potassium vanadium nickel oxide KV4Ni3O12 in R-3, #148 | PBE+U | unit cell volume (hexagonal axes, 60 atoms): 617.4 Å³
Fe4Ni5Zn in P4/mmm | r2SCAN | unit cell volume (Z = 1): 112.6 Å³
CsBrCl2 in R-3m | PET-MAD-S 1.6 (machine-learned potential) | unit cell volume (hexagonal axes): 402.6 Å³ | number of atoms in the cell: 12
mercury cadmium zinc sulfide Hg2CdZnS4 in I-42m, #121 | r2SCAN+rVV10 | unit cell volume: 379.4 Å³ | number of formula units Z: 2
CsKOsO4 in I-4 | MACE-MPA-0 (machine-learned potential) | unit cell volume (14 atoms): 374.8 Å³
HfN8Si5 in I-4, #82 | GFN1-xTB (tight binding) | unit cell volume (28 atoms): 309.0 Å³
I3La4Sb2 in P-3m1, #164 | r2SCAN+rVV10 | unit cell volume: 334.4 Å³ | number of formula units Z: 1
Y2Pt3NiAl2 in P3m1 | PET-OMat-S (machine-learned potential) | unit cell volume (Z = 1): 147.4 Å³
dititanium nitride in P-3m1, #164 | HSE03 | unit cell volume: 36.54 Å³ | number of formula units Z: 1
Ca3Mn2V3O12 in Ia-3d | r2SCAN+U | unit cell volume (Z = 8): 1965 Å³
SrTiTeO6 in P312 | r2SCANh | unit cell volume: 124.3 Å³ | number of atoms in the cell: 9
MnNi4Si5Ge in Cm | r2SCAN | unit cell volume: 299.3 Å³ | number of formula units Z: 2
Cs4Ga3BSe12 in P1 | PBE | unit cell volume: 686.0 Å³ | number of formula units Z: 1 | volume per atom: 34.30 Å³
intermetallic Hf2TiRu in P4/mmm, #123 | TM | unit cell volume (4 atoms): 72.19 Å³
stishovite (silicon(IV) oxide) | MACE-MPA-0 (machine-learned potential) | unit cell volume: 48.73 Å³ | number of atoms in the cell: 6
Cs2CeCl6 in P-3m1 | PBEsol | unit cell volume: 286.1 Å³ | number of atoms in the cell: 9
Ge2SiSn2 in R3m, #160 | r2SCAN | unit cell volume (hexagonal axes): 809.0 Å³ | number of formula units Z: 6
BGa2P3 in Cmc21, #36 | MS0 | unit cell volume (Z = 4): 405.3 Å³
cesium manganese vanadium selenide CsMnVSe4 in I-4, #82 | r2SCAN | unit cell volume: 443.4 Å³ | number of atoms in the cell: 14
Cs2AgGaCl6 in Fm-3m | SCAN | unit cell volume: 1073 Å³ | number of atoms in the cell: 40
K2BC3N3 in Fdd2 | SevenNet-0 (machine-learned potential) | unit cell volume: 1342 Å³ | number of atoms in the cell: 72
intermetallic La2Zn in I4/mcm, #140 | r2SCAN | unit cell volume: 341.8 Å³ | number of formula units Z: 4
Mg2Pb4SSe4Te in C2/m, #12 | r2SCAN+rVV10 | unit cell volume: 637.2 Å³ | number of formula units Z: 2 | volume per atom: 26.55 Å³
ordered AgSbS1.5Te1.5 in Cm, #8 | PBE | unit cell volume: 595.4 Å³ | number of atoms in the cell: 20
tungsten beryllium boride W2Be3B in P63/mmc, #194 | PBE | unit cell volume (12 atoms): 119.5 Å³ | volume per atom: 9.960 Å³
potassium lithium lanthanum phosphide KLi2LaP2 in P-3m1, #164 | PBEsol | unit cell volume (6 atoms): 134.9 Å³
Ga2S2Se in I41md, #109 | PET-OMat-S (machine-learned potential) | unit cell volume (Z = 4): 518.8 Å³ | volume per atom: 25.94 Å³
Cs2TlFeF6 in Fm-3m | r2SCAN+U | unit cell volume: 785.2 Å³ | number of atoms in the cell: 40
intermetallic NbV5 in P-3m1, #164 | PBEsol | unit cell volume: 82.94 Å³ | number of formula units Z: 1 | volume per atom: 13.82 Å³
BaNa2SiTe4 in I-42m, #121 | vdW-DF-C09 | unit cell volume (16 atoms): 541.7 Å³
intermetallic FeCo in Fd-3m, #227 | r2SCAN | unit cell volume (Z = 8): 181.6 Å³
manganese technetium silicide Mn2TcSi in I4/mmm, #139 | r2SCAN | unit cell volume (Z = 2): 105.4 Å³